Computed values

## tetragonal AlCrPt2 (P4/mmm)
r²SCAN results
real part of the dielectric function at 633 nm: -0.30
imaginary part of the dielectric function at 633 nm: 30

## orthorhombic MoScB4 (Immm)
r²SCAN results
real part of the dielectric function at 633 nm: 2.3
imaginary part of the dielectric function at 633 nm: 19

## cubic Sn12Pt4Sr (Im-3)
r²SCAN results
real part of the dielectric function at 633 nm: 1.9
imaginary part of the dielectric function at 633 nm: 16

## monoclinic MoWNb3 (C2/m)
r²SCAN results
real part of the dielectric function at 633 nm: -3.5
imaginary part of the dielectric function at 633 nm: 25

## tetragonal AgCo2Ti2 (P4/mbm)
r²SCAN results
real part of the dielectric function at 633 nm: 6.6
imaginary part of the dielectric function at 633 nm: 23

## BaMg2Zn9 (R-3m)
r²SCAN results
real part of the dielectric function at 633 nm: -15
imaginary part of the dielectric function at 633 nm: 38

## V6RuIr (Amm2)
r²SCAN results
real part of the dielectric function at 633 nm: -2.4
imaginary part of the dielectric function at 633 nm: 35

## orthorhombic In4RhNiBa2 (Amm2)
r²SCAN results
real part of the dielectric function at 633 nm: -3.1
imaginary part of the dielectric function at 633 nm: 12

## tetragonal GaCu2Sc2 (P4/mbm)
r²SCAN results
real part of the dielectric function at 633 nm: -2.3
imaginary part of the dielectric function at 633 nm: 18

## orthorhombic PtPdRhZr (Pmmm)
r²SCAN results
real part of the dielectric function at 633 nm: 20
imaginary part of the dielectric function at 633 nm: 31

## tetragonal PtRhFe2 (P4/mmm)
r²SCAN results
real part of the dielectric function at 633 nm: 3.3
imaginary part of the dielectric function at 633 nm: 44

## Ba3Zn2In3 (Cmcm)
r²SCAN results
real part of the dielectric function at 633 nm: 2.5
imaginary part of the dielectric function at 633 nm: 18